Computed values

Q: What does r²SCAN give for Sr2K2AsPO8 [#38]?
A: The unit cell volume is 440.1 Å³, the number of atoms in the cell is 28 and the volume per atom is 15.72 Å³.

Task: estimate the r2SCAN0 result for K2Na2SeTe [P4mm].
Answer: unit cell volume 189.0 Å³, number of atoms in the cell 6 and volume per atom 31.50 Å³

Q: What does MACE-MPA-0 (machine-learned potential) give for PdCoO2 delafossite?
A: The unit cell volume (hexagonal axes, 12 atoms) is 131.8 Å³ and the volume per atom is 10.99 Å³.

Q: What does r²SCAN give for SrMgIn2 [#123]?
A: The unit cell volume is 109.4 Å³, the number of atoms in the cell is 4 and the volume per atom is 27.36 Å³.

Q: What does MACE-MPA-0 (machine-learned potential) give for GaAl3P3Sb [#160]?
A: The unit cell volume (hexagonal axes) is 544.4 Å³ and the number of atoms in the cell is 24.

Q: What does rev-vdW-DF2 give for rock-salt GeS?
A: The unit cell volume is 162.4 Å³ and the number of atoms in the cell is 8.

Q: What does MACE-MPA-0 (machine-learned potential) give for Ba2BiNbO6 [#38]?
A: The unit cell volume (Z = 2) is 345.9 Å³ and the volume per atom is 17.29 Å³.

Q: What does HSE06 give for ZnAl(PO4)F2 [Pna21]?
A: The unit cell volume (Z = 4) is 364.0 Å³.

Q: What does HSE06 give for Hg3SSe2 [#9]?
A: The unit cell volume (Z = 4) is 678.7 Å³ and the volume per atom is 28.28 Å³.

Task: estimate the r²SCAN result for LiCeGe2 [#62].
Answer: unit cell volume (Z = 4) 335.8 Å³

Task: estimate the GGA-PBEsol result for TiFePtNi [#99].
Answer: unit cell volume (4 atoms) 52.58 Å³ and volume per atom 13.14 Å³

Q: What does GGA-PBEsol give for open-framework Si (Si24)?
A: The unit cell volume is 519.6 Å³ and the number of atoms in the cell is 24.

Task: estimate the GGA-PBEsol result for NaMo6S8 [R-3].
Answer: unit cell volume (hexagonal axes, 45 atoms) 804.6 Å³

Q: What does r2SCAN+rVV10 give for Sr2CdSbP [#36]?
A: The unit cell volume is 599.4 Å³ and the number of formula units Z is 4.

Task: estimate the MACE-MPA-0 (machine-learned potential) result for KYHf2O6 [#38].
Answer: unit cell volume (Z = 2) 280.8 Å³

Task: estimate the r2SCAN+rVV10 result for LiMgScTe3 [#162].
Answer: unit cell volume (12 atoms) 307.1 Å³

Q: What does r2SCAN+rVV10 give for Y10SiSb5 [#26]?
A: The unit cell volume (Z = 2) is 877.1 Å³.

Q: What does r²SCAN give for Pb3SeTe2 [P-3m1]?
A: The unit cell volume (Z = 1) is 197.8 Å³.

Q: What does r2SCAN+U give for TaVO5 [#9]?
A: The unit cell volume is 313.3 Å³ and the number of atoms in the cell is 28.

Q: What does r²SCAN give for Nb2RuB2 [#128]?
A: The unit cell volume is 237.0 Å³ and the number of formula units Z is 4.

Q: What does rev-vdW-DF2 give for Sn6SiC3 [#160]?
A: The unit cell volume (hexagonal axes) is 620.9 Å³, the number of atoms in the cell is 30 and the volume per atom is 20.70 Å³.

Task: estimate the LDA result for NbRh2Co [#123].
Answer: unit cell volume 52.43 Å³ and number of atoms in the cell 4

Task: estimate the r²SCAN result for Cs2KVF6 [#225].
Answer: unit cell volume (40 atoms) 737.8 Å³

Q: What does r²SCAN give for CaThPd6B [#160]?
A: The unit cell volume (hexagonal axes) is 450.1 Å³, the number of formula units Z is 3 and the volume per atom is 16.67 Å³.

Q: What does GFN1-xTB (tight binding) give for CaF2-type NiSi2?
A: The unit cell volume is 179.6 Å³ and the number of atoms in the cell is 12.

Q: What does r²SCAN give for BiAlO3 [#160]?
A: The unit cell volume (hexagonal axes) is 167.7 Å³ and the number of formula units Z is 3.

Q: What does r2SCAN+D4 give for SbSCl [#6]?
A: The unit cell volume (Z = 2) is 170.9 Å³.

Task: estimate the r²SCAN result for CdMgSe2 [#123].
Answer: unit cell volume (4 atoms) 87.66 Å³

Task: estimate the r²SCAN result for Sr2Zn4GeSi3 [P-4m2].
Answer: unit cell volume 193.5 Å³ and number of formula units Z 1

Task: estimate the r²SCAN result for Rb2PbTe3O12 [R-3m].
Answer: unit cell volume (hexagonal axes, 54 atoms) 822.4 Å³

Task: estimate the GGA-PBEsol result for Mg3NiPd2Ga3 [P-62m].
Answer: unit cell volume (Z = 1) 139.8 Å³ and volume per atom 15.53 Å³

Q: What does r2SCAN+U give for ilmenite-type CuVO3 [#148]?
A: The unit cell volume (hexagonal axes, Z = 6) is 302.7 Å³.